## Mg6GeO8 (#225), electrons in the conduction band
HSE06 + spin-orbit coupling results
Seebeck coefficient at 300 K and a carrier concentration of 1e+18 cm⁻³: -366 uV/K
Seebeck coefficient at 300 K and a carrier concentration of 1e+19 cm⁻³: -179 uV/K
Seebeck coefficient at 300 K and a carrier concentration of 1e+20 cm⁻³: -51 uV/K

## cobalt diarsenide (#14), electrons in the conduction band
r²SCAN + spin-orbit coupling results
remark: The undoped crystal's own electrons and holes change the coefficient by 10 μV/K or more up to 10¹⁸ per cm³ at 300 K, up to 10²⁰ at 600 K and up to 10²⁰ at 900 K, and the second set's often at heavier doping and lower temperature too. Those values hang on the gap, and on giving electrons and holes the same relaxation time. r2SCAN usually makes a gap too narrow. HSE06 gives these bands a gap of 0.28 eV
Seebeck coefficient at 300 K and a carrier concentration of 1e+18 cm⁻³: -395 uV/K
Seebeck coefficient at 300 K and a carrier concentration of 1e+19 cm⁻³: -440 uV/K
Seebeck coefficient at 300 K and a carrier concentration of 1e+20 cm⁻³: -262 uV/K
Seebeck coefficient at 300 K and a carrier concentration of 1e+21 cm⁻³: -114 uV/K

## CdIn4P4Se (#160), electrons in the conduction band
r²SCAN + spin-orbit coupling results
Seebeck coefficient at 300 K and a carrier concentration of 1e+18 cm⁻³: -183 uV/K
Seebeck coefficient at 300 K and a carrier concentration of 1e+19 cm⁻³: -59 uV/K

## Ca2BN2F (Pnma), electrons
HSE06 + spin-orbit coupling results
Seebeck coefficient at 300 K and a carrier concentration of 1e+18 cm⁻³: -405 uV/K
Seebeck coefficient at 300 K and a carrier concentration of 1e+19 cm⁻³: -216 uV/K
Seebeck coefficient at 300 K and a carrier concentration of 1e+20 cm⁻³: -96 uV/K
Seebeck coefficient at 300 K and a carrier concentration of 1e+21 cm⁻³: -47 uV/K

## Pd3Bi2S2 (#12), electrons in the conduction band
r²SCAN + spin-orbit coupling results
remark: The undoped crystal's own electrons and holes change the coefficient by 10 μV/K or more up to 10²¹ per cm³ at 300 K, up to 10²¹ at 600 K and up to 10²¹ at 900 K, and the second set's often at heavier doping and lower temperature too. Those values hang on the overlap, and on giving electrons and holes the same relaxation time. r2SCAN can close a real gap. HSE06 gives these bands no gap
Seebeck coefficient at 300 K and a carrier concentration of 1e+18 cm⁻³: -6 uV/K
Seebeck coefficient at 300 K and a carrier concentration of 1e+19 cm⁻³: -6 uV/K
Seebeck coefficient at 300 K and a carrier concentration of 1e+20 cm⁻³: -6 uV/K
Seebeck coefficient at 300 K and a carrier concentration of 1e+21 cm⁻³: -2 uV/K

## CoGa3 (#136), valence-band holes
r²SCAN + spin-orbit coupling results
remark: The undoped crystal's own electrons and holes change the coefficient by 10 μV/K or more up to 10²¹ per cm³ at 300 K, up to 10²¹ at 600 K and up to 10²¹ at 900 K, and the second set's often at heavier doping and lower temperature too. Those values, of which some even have their sign reversed, hang on the overlap, and on giving electrons and holes the same relaxation time
Seebeck coefficient at 300 K and a carrier concentration of 1e+18 cm⁻³: -6 uV/K
Seebeck coefficient at 300 K and a carrier concentration of 1e+19 cm⁻³: -6 uV/K
Seebeck coefficient at 300 K and a carrier concentration of 1e+20 cm⁻³: -6 uV/K
Seebeck coefficient at 300 K and a carrier concentration of 1e+21 cm⁻³: -8 uV/K

## AgScSe2 (#164), valence-band holes
r²SCAN + spin-orbit coupling results
remark: The undoped crystal's own electrons and holes change the coefficient by 10 μV/K or more up to 10¹⁸ per cm³ at 900 K, and the second set's often at heavier doping and lower temperature too. Those values hang on the gap, and on giving electrons and holes the same relaxation time. r2SCAN usually makes a gap too narrow. HSE06 gives these bands a gap of 1.38 eV
Seebeck coefficient at 300 K and a carrier concentration of 1e+18 cm⁻³: 351 uV/K
Seebeck coefficient at 300 K and a carrier concentration of 1e+19 cm⁻³: 169 uV/K
Seebeck coefficient at 300 K and a carrier concentration of 1e+20 cm⁻³: 71 uV/K
Seebeck coefficient at 300 K and a carrier concentration of 1e+21 cm⁻³: 74 uV/K

## NiSi3P4 (#121), valence-band holes
HSE06 + spin-orbit coupling results
Seebeck coefficient at 300 K and a carrier concentration of 1e+18 cm⁻³: 503 uV/K
Seebeck coefficient at 300 K and a carrier concentration of 1e+19 cm⁻³: 308 uV/K
Seebeck coefficient at 300 K and a carrier concentration of 1e+20 cm⁻³: 145 uV/K
Seebeck coefficient at 300 K and a carrier concentration of 1e+21 cm⁻³: 64 uV/K

## Mg3ZnO4 (Pm-3m), holes
HSE06 + spin-orbit coupling results
Seebeck coefficient at 300 K and a carrier concentration of 1e+18 cm⁻³: 688 uV/K
Seebeck coefficient at 300 K and a carrier concentration of 1e+19 cm⁻³: 489 uV/K
Seebeck coefficient at 300 K and a carrier concentration of 1e+20 cm⁻³: 291 uV/K
Seebeck coefficient at 300 K and a carrier concentration of 1e+21 cm⁻³: 98 uV/K

## half-Heusler ErNiSb (#216), electrons in the conduction band
r²SCAN + spin-orbit coupling results
remark: The undoped crystal's own electrons and holes change the coefficient by 10 μV/K or more up to 10¹⁹ per cm³ at 600 K and up to 10²⁰ at 900 K, and the second set's often at heavier doping and lower temperature too. Those values, of which some even have their sign reversed, hang on the gap, and on giving electrons and holes the same relaxation time. In the DFT code and without spin-orbit coupling, HSE06 gives these bands a gap of 0.42 eV
Seebeck coefficient at 300 K and a carrier concentration of 1e+18 cm⁻³: -607 uV/K
Seebeck coefficient at 300 K and a carrier concentration of 1e+19 cm⁻³: -412 uV/K
Seebeck coefficient at 300 K and a carrier concentration of 1e+20 cm⁻³: -218 uV/K
Seebeck coefficient at 300 K and a carrier concentration of 1e+21 cm⁻³: -61 uV/K

## TaNiTe5 (#63), electrons in the conduction band
HSE06 + spin-orbit coupling results
Seebeck coefficient at 300 K and a carrier concentration of 1e+18 cm⁻³: -1 uV/K
Seebeck coefficient at 300 K and a carrier concentration of 1e+19 cm⁻³: -1 uV/K
Seebeck coefficient at 300 K and a carrier concentration of 1e+20 cm⁻³: 0 uV/K
Seebeck coefficient at 300 K and a carrier concentration of 1e+21 cm⁻³: -1 uV/K

## Au3P11 (#8), electrons in the conduction band
r²SCAN + spin-orbit coupling results
remark: The undoped crystal's own electrons and holes change the coefficient by 10 μV/K or more up to 10¹⁸ per cm³ at 600 K and up to 10¹⁹ at 900 K, and the second set's often at heavier doping and lower temperature too. Those values hang on the gap, and on giving electrons and holes the same relaxation time. r2SCAN usually makes a gap too narrow. HSE06 gives these bands a gap of 1.06 eV
Seebeck coefficient at 300 K and a carrier concentration of 1e+18 cm⁻³: -533 uV/K
Seebeck coefficient at 300 K and a carrier concentration of 1e+19 cm⁻³: -338 uV/K
Seebeck coefficient at 300 K and a carrier concentration of 1e+20 cm⁻³: -164 uV/K
Seebeck coefficient at 300 K and a carrier concentration of 1e+21 cm⁻³: -47 uV/K

## BaAg2SnSe2S2 (C2), holes
HSE06 + spin-orbit coupling results
Seebeck coefficient at 300 K and a carrier concentration of 1e+18 cm⁻³: 385 uV/K
Seebeck coefficient at 300 K and a carrier concentration of 1e+19 cm⁻³: 196 uV/K
Seebeck coefficient at 300 K and a carrier concentration of 1e+20 cm⁻³: 61 uV/K

## Ba2BiTaO6 (#12), electrons in the conduction band
HSE06 + spin-orbit coupling results
Seebeck coefficient at 300 K and a carrier concentration of 1e+18 cm⁻³: -415 uV/K
Seebeck coefficient at 300 K and a carrier concentration of 1e+19 cm⁻³: -228 uV/K
Seebeck coefficient at 300 K and a carrier concentration of 1e+20 cm⁻³: -112 uV/K
Seebeck coefficient at 300 K and a carrier concentration of 1e+21 cm⁻³: -49 uV/K

## AgAuP3 (#12), electrons in the conduction band
r²SCAN + spin-orbit coupling results
remark: The undoped crystal's own electrons and holes change the coefficient by 10 μV/K or more up to 10¹⁸ per cm³ at 300 K, up to 10¹⁹ at 600 K and up to 10¹⁹ at 900 K, and the second set's often at heavier doping and lower temperature too. Those values hang on the gap, and on giving electrons and holes the same relaxation time. r2SCAN usually makes a gap too narrow. HSE06 gives these bands a gap of 0.56 eV
Seebeck coefficient at 300 K and a carrier concentration of 1e+18 cm⁻³: -340 uV/K
Seebeck coefficient at 300 K and a carrier concentration of 1e+19 cm⁻³: -172 uV/K
Seebeck coefficient at 300 K and a carrier concentration of 1e+20 cm⁻³: -45 uV/K

## Rb2ZnH4 (#62), electrons in the conduction band
HSE06 + spin-orbit coupling results
Seebeck coefficient at 300 K and a carrier concentration of 1e+18 cm⁻³: -573 uV/K
Seebeck coefficient at 300 K and a carrier concentration of 1e+19 cm⁻³: -377 uV/K
Seebeck coefficient at 300 K and a carrier concentration of 1e+20 cm⁻³: -193 uV/K
Seebeck coefficient at 300 K and a carrier concentration of 1e+21 cm⁻³: -48 uV/K